- tetragonal WSi2(110) grown on L12 ScRh3(100): r²SCAN+rVV10 work of separation 5.10 J/m², shortest distance across 2.26 Å, contact potential -0.632 eV
- Mn5Si3-type Y5Si3(0001) grown on cubic Li2Se(111): r²SCAN+rVV10 (remark: this method failed a lab check: work of separation) work of separation 0.880 J/m²
- orthorhombic PtGe2(010) grown on monoclinic HfO2(11-1): r²SCAN+rVV10 (remark: this method failed a lab check: work of separation) work of separation 0.907 J/m²
- R-3c IrF3(10-11) on P42/mnm Bi2MgO6(100): r²SCAN+rVV10 work of separation 2.40 J/m², shortest distance across 1.76 Å, interface dipole 2.57 eV
- orthorhombic Zn2SnO4(101) [spinel (111)] grown on SiC(111)B [F-43m], lattice match 3: r²SCAN+rVV10 work of separation 2.86 J/m², shortest distance across 1.68 Å, interface dipole -1.99 eV
- Pna21 CdP2(100) on Pnma CaTiO3(010): r²SCAN+rVV10 work of separation 0.82 J/m², shortest distance across 2.23 Å, interface dipole 1.65 eV
- P63mc GaN(10-10) on P42/mbc SeO2(100), fit 2: r²SCAN+rVV10 work of separation 0.459 J/m², shortest distance across 2.03 Å, interface dipole 0.644 eV
- Ir(001) coating on CeO2(110): r²SCAN+rVV10 (remark: this method failed a lab check: a work of adhesion's change between two substrates) work of separation 2.11 J/m², work of adhesion (at most twice the metal's surface energy) 2.11 J/m², contact angle 114 degrees
- P63/m Si3N4(0001) on R-3m NaLuS2(0001): r²SCAN+rVV10 work of separation 1.11 J/m², shortest distance across 2.25 Å, interface dipole 4.19 eV
- zircon-type ThSiO4(100) grown on tetragonal CuGaS2(101): r²SCAN+rVV10 work of separation 0.62 J/m², shortest distance across 1.88 Å, interface dipole -0.89 eV
- Fm-3m Cu(111) on Pm-3m MgAu(111): r²SCAN+rVV10 work of separation 2.38 J/m², shortest distance across 2.49 Å, contact potential 0.497 eV
- bilayer FeCl3: r²SCAN+rVV10 work of separation 0.191 J/m², shear stiffness 10.3 GPa/nm, gap between the layers' outermost nuclei 3.077 Å
- tetragonal BaTiO3(110) grown on orthorhombic perovskite YScO3(001): r²SCAN+rVV10 work of separation 2.72 J/m², shortest distance across 2.05 Å, interface dipole -0.25 eV
- inverse perovskite Ti3AlN(110) grown on cubic Mo3Ga(110): r²SCAN+rVV10 work of separation 5.67 J/m², shortest distance across 2.49 Å, contact potential -0.536 eV
- C2/m Al2O3(100) on I-42d AgAlS2(101): r²SCAN+rVV10 work of separation 0.67 J/m², shortest distance across 1.84 Å, interface dipole -1.76 eV
- Re(0001) coating on WSi2(101): r²SCAN+rVV10 (remark: this method failed its lab check) work of separation 4.39 J/m², work of adhesion (at most twice the metal's surface energy) 4.39 J/m², contact angle 68 degrees
- orthorhombic Sc2S3(001) grown on orthorhombic CuSbS2(001): r²SCAN+rVV10 work of separation 0.57 J/m², shortest distance across 2.65 Å, interface dipole 0.28 eV
- orthorhombic TaVO5(101) grown on cubic C(100): r²SCAN+rVV10 work of separation 0.81 J/m², shortest distance across 1.38 Å, interface dipole 0.64 eV
- P63/mmc Ta4AlC3(0001) on P6322 BaAl2O4(0001): r²SCAN+rVV10 (remark: this method failed a lab check: work of separation) work of separation 2.44 J/m²
- NiAl(110) coating on Ta-ended tungsten carbide-structured TaN(10−12): r²SCAN+rVV10 work of separation 3.32 J/m², work of adhesion (at most twice the metal's surface energy) 3.32 J/m², contact angle 48.4 degrees, spacing 1.92 Å
- cubic Pd3Sn(100) grown on orthorhombic PdS2(001): r²SCAN+rVV10 (remark: this method failed a lab check: work of separation) work of separation 1.63 J/m²
- orthorhombic MoO3(100) grown on tetragonal MgSiAs2(001): r²SCAN+rVV10 work of separation 1.23 J/m², shortest distance across 1.65 Å, interface dipole 2.35 eV
- Pt(111) coating on LiYF4(101): r²SCAN+rVV10 (remark: this method failed a lab check: a work of adhesion's change between two substrates) work of separation 0.48 J/m², work of adhesion (at most twice the metal's surface energy) 0.48 J/m², contact angle 140 degrees
- Al3Sc(111) coating on NiSi2(110): r²SCAN+rVV10 (remark: this method failed its lab check) work of separation 2.34 J/m², work of adhesion (at most twice the metal's surface energy) 2.34 J/m², contact angle 56 degrees